DFT results

* rhombohedral Y<sub>3</sub>La<sub>4</sub>CaS<sub>8</sub> (R-3m): r²SCAN density of states at the Fermi level 0.52 per eV per atom
* monoclinic AuK<sub>5</sub>I<sub>3</sub>Br (Cm): PBEsol E<sub>f</sub> -1.35 eV per atom
* orthorhombic FeVNb (Imma), biaxially strained by +1.2% in the (010) plane: r²SCAN (remark: without LO-TO splitting) highest optical phonon frequency at Γ 378 cm⁻¹
* cubic AlPtPdMg (F-43m): r²SCAN E<sub>f</sub> -0.93 eV per atom
* monoclinic U<sub>2</sub>CuBa<sub>3</sub>S<sub>9</sub> (Cm): r2SCAN+rVV10 CBM effective mass 4.40 m₀
* tetragonal Sn<sub>3</sub>GaPt<sub>4</sub>Sr<sub>2</sub> (P-4m2): r²SCAN Sr-site V<sub>zz</sub> 1.04 ×10²¹ V/m², (V<sub>xx</sub> − V<sub>yy</sub>)/V<sub>zz</sub> at the Sr site 0.02, absolute value of eQV_zz/h at the strontium nucleus 7.70 MHz, highest pure quadrupole resonance frequency of strontium 1.28 MHz, Ga-site V<sub>zz</sub> -1.31 ×10²¹ V/m², (V<sub>xx</sub> − V<sub>yy</sub>)/V<sub>zz</sub> at the Ga site 0.00
* rhombohedral U<sub>3</sub>PaRb<sub>2</sub>O<sub>12</sub> (R-3m): r²SCAN NN U–O separation 2.07 Å, NN Pa–O separation 2.17 Å, NN Rb–O separation 3.41 Å
* rhombohedral AgMg<sub>2</sub>B<sub>3</sub> (R-3m): r²SCAN r2SCAN electron-phonon resistivity at 300 K in the lowest-resistivity direction 8.32 uOhm cm, ρ<sub>max</sub>/ρ<sub>min</sub> over crystal directions in r2SCAN 3.06, Ziman resistivity ρ<sub>e</sub>-ph at T = 77 K (r²SCAN) 0.72 uOhm cm, temperature coefficient of the phonon-limited resistivity at 300 K 0.562 % per K, Drude relaxation time at 300 K (r2SCAN) 17.9 fs, r2SCAN plasma frequency 5.05 eV
* Pb2SnCl6 (R-3m): LDA lowest Γ-point phonon frequency excluding acoustic modes (imaginary reported as negative) 21.57 cm⁻¹
* triclinic C<sub>17</sub>H<sub>21</sub>N (P-1): r2SCAN+rVV10 energy above the hull (EAH) 132 meV/atom, cohesion energy 4.80 eV per atom, volumetric mass density 1.25 g/cm^3
* monoclinic BiPt<sub>2</sub>BaAs (P2<sub>1</sub>/m): r²SCAN hyperbolic spectral bandwidth Δ(ħω) 0.00 eV, interband ε<sub>2</sub> averaged over 800–2500 nm 30
* monoclinic C<sub>10</sub>H<sub>10</sub>Cu<sub>3</sub>N<sub>4</sub>O<sub>12</sub> (P2<sub>1</sub>/c): HSE06 calculated E<sub>gap</sub> 3.62 eV
* orthorhombic PtIrFeCr (Pmm2), 2:2 superlattice: r²SCAN (remark: not the ground state) volumetric mass density 14.57 g/cm^3, nearest-neighbor distance averaged over all atoms 2.641 Å, unit cell dimension a 4.420 Å, b 11.20 Å, lattice parameter c 4.562 Å, average distance from Ir to its 12 nearest neighbors 2.706 Å
* orthorhombic Ca<sub>3</sub>BaS<sub>4</sub> (Cmmm): HSE06+BSE 589 nm refractive index with excitonic contributions included 2.416
* NiTa2O6 (P42/mnm): r2SCAN+U a-axis CTE at 300 K 5.2 ×10⁻⁶ K⁻¹, linear thermal expansion coefficient α<sub>b</sub> at 300 K 5.2 ×10⁻⁶ K⁻¹, lattice thermal expansion coefficient (1/c)(dc/dT) at 300 K 8.8 ×10⁻⁶ K⁻¹
* monoclinic TaZrSr<sub>2</sub>O<sub>6</sub> (C2/m): r²SCAN Sr-site V<sub>zz</sub> -2.95 ×10²¹ V/m², (V<sub>xx</sub> − V<sub>yy</sub>)/V<sub>zz</sub> at the Sr site 0.44, absolute value of eQV_zz/h at the strontium nucleus 21.8 MHz, highest pure quadrupole resonance frequency of strontium 3.57 MHz, Zr-site V<sub>zz</sub> -1.09 ×10²¹ V/m², (V<sub>xx</sub> − V<sub>yy</sub>)/V<sub>zz</sub> at the Zr site 0.56
* La2RhGa3 (Cm): r²SCAN bare Drude plasma energy 3.10 eV, smallest principal value of unscreened ħω_p 2.28 eV, ħω of the lowest plasmon 13.09 eV, localised surface plasmon Q factor (−ε<sub>1</sub>/ε<sub>2</sub>) for 633 nm light 0.08, solar absorptance at zero transmittance 41 %, light transmittance τ<sub>v</sub> of a 10 nm layer 25 %
* tetragonal RuSrGe<sub>3</sub> (I4mm): r²SCAN real dielectric function ε<sub>1</sub>(633 nm) -7.4, imaginary dielectric function ε<sub>2</sub>(633 nm) 17
* tetragonal Cd<sub>2</sub>SeS (P-4m2): r2SCAN+rVV10 NN Cd–S separation 2.55 Å, NN Cd–Se separation 2.63 Å
* orthorhombic PaYS<sub>3</sub> (Pnma): r²SCAN E<sub>f</sub> -2.13 eV per atom
* rhombohedral Au<sub>2</sub>AgPtSc<sub>4</sub> (R-3m): r²SCAN shear modulus 37.8 GPa, elastic modulus (E) 102 GPa, Poisson ratio 0.35, volumetric mass density 9.54 g/cm^3, bulk modulus under hydrostatic loading 115 GPa, universal elastic anisotropy (A<sub>U</sub>) 0.27
* chalcopyrite magnesium silicon nitride (I-42d), +1.5% uniaxial strain parallel to [110]: PET-OMat-S (machine-learned potential) volume 10.9 A^3/atom
* rhombohedral ZnTl<sub>2</sub>GeCl<sub>6</sub> (R-3): r2SCAN+rVV10 absolute value of eQV_zz/h at the chlorine nucleus 23.4 MHz, highest pure quadrupole resonance frequency of chlorine 11.7 MHz
* monoclinic In<sub>2</sub>Ag<sub>3</sub>Au<sub>2</sub> (C2/m): OFR2 (remark: doubtful: it includes the strain energy of another functional's geometry) E<sub>f</sub> -0.09 eV per atom